Calculations on SrIn2SnO6 (R-3, rhombohedral) with GGA-PBEsol (remark: doubtful) yield a hole mass (harmonic mean over directions) of 2.256 m_e.

Calculations on Al2AsSb (P-4m2, tetragonal) with GAM yield a hole mass (harmonic mean over directions) of 0.166 m_e, a shear modulus (Hill average) of 34.76 GPa, a Young's modulus (Hill average) of 85.15 GPa, an elastic constant C11 of 103.0 GPa and an elastic constant C12 of 16.31 GPa.

Calculations on Y3TaS7 (Cmcm, orthorhombic) with GGA-PBEsol (remark: doubtful) yield a hole mass (harmonic mean over directions) of 0.569 m_e.

Calculations on CsRb2MgBr5 (Immm, orthorhombic) with LDA (remark: doubtful) yield a hole mass (harmonic mean over directions) of 1.650 m_e.

With TPSS, we obtain for Sr3BeN2O (P4/mmm, tetragonal) a hole mass (harmonic mean over directions) of 0.703 m_e.

Calculations on SrSn4Se2S3 (Imm2, orthorhombic) with HISS+SOC (remark: doubtful) yield a hole mass (harmonic mean over directions) of 0.135 m_e.

With GGA-PBEsol, we obtain for CaPb4S5 (I4/m, tetragonal) a hole mass (harmonic mean over directions) of 0.339 m_e and a median energy of the optical transitions of 3.207 eV.

With r²SCAN, we obtain for Ca3MgMo4O16 (C2) (+3% shear strain between [001] and [010]) (remark: doubtful) a hole mass (harmonic mean over directions) of 4.405 m_e.

Calculations on chalcopyrite BeGeN2 with GGA-PBEsol yield a hole mass (harmonic mean over directions) of 0.544 m_e, a shear modulus (Hill average) of 145.6 GPa, a Young's modulus (Hill average) of 352.4 GPa, an elastic constant C11 of 319.5 GPa and an elastic constant C12 of 141.1 GPa.

With GGA-PBEsol, we obtain for CaGeSe2 (Pm, monoclinic) (remark: doubtful) a hole mass (harmonic mean over directions) of 0.136 m_e.

Calculations on BeCdGe2P4 (I-4, tetragonal) with GGA-PBEsol yield a hole mass (harmonic mean over directions) of 0.224 m_e, a shear modulus (Hill average) of 48.02 GPa, a Young's modulus (Hill average) of 120.2 GPa, a highest zone-centre vibration of the computed cell of 534.8 cm⁻¹, an energy of mixing from CdGeP2 and BeGeP2 in the I-42d structure of 37.58 meV/atom and a Poisson's ratio (Hill average) of 0.251.

With LDA, we obtain for RbCsAu4P2 (I-4m2, tetragonal) a hole mass (harmonic mean over directions) of 0.171 m_e.

With MGGAC, we obtain for CsK3Au2Bi2 (Pm, monoclinic) (remark: doubtful) a hole mass (harmonic mean over directions) of 0.978 m_e.

Calculations on C14H4Br10 (P-1) with r²SCAN+D3(BJ) yield a hole mass (harmonic mean over directions) of 1.966 m_e.

Calculations on Ag2TiS3 (Cc, monoclinic) with LDA yield a hole mass (harmonic mean over directions) of 1.151 m_e.

Calculations on MgZnSe2 (R-3m, rhombohedral) with r²SCAN (remark: doubtful) yield a hole mass (harmonic mean over directions) of 0.575 m_e.

With GGA-PBEsol, we obtain for Bi2TaAsO8 (P2/c, monoclinic) a hole mass (harmonic mean over directions) of 0.976 m_e.

Calculations on GaY4N5 (Imm2, orthorhombic) with AM05 yield a hole mass (harmonic mean over directions) of 2.408 m_e.

With rVV10, we obtain for C7H4Cl2O (P2_1, monoclinic) (under biaxial strain of +1.5% in the (001) plane) a hole mass (harmonic mean over directions) of 2.680 m_e, an energy relative to the unstrained cell of 0.337 meV/atom and a mean in-plane stress, positive in tension of 0.274 GPa.

With mTASK, we obtain for BaBiSbO6 (P312, trigonal) (cell parameters taken from BaBiAsO6) a hole mass (harmonic mean over directions) of 2.572 m_e.

With r²SCAN+rVV10, we obtain for Sc6AlN7 (R-3, rhombohedral) a hole mass (harmonic mean over directions) of 0.374 m_e.

Calculations on Cd2Mg2STe3 (Pmm2) with LDA yield a hole mass (harmonic mean over directions) of 0.272 m_e.

Calculations on SrLa2Te2F4 (I4/mmm, tetragonal) with GGA-PBEsol yield a hole mass (harmonic mean over directions) of 0.420 m_e, a shear modulus (Hill average) of 39.93 GPa, a Young's modulus (Hill average) of 101.5 GPa, an elastic constant C11 of 124.2 GPa and an elastic constant C12 of 52.84 GPa.

With optB88-vdW, we obtain for Ge3STe2 (Cm, monoclinic) (remark: doubtful) a hole mass (harmonic mean over directions) of 0.311 m_e.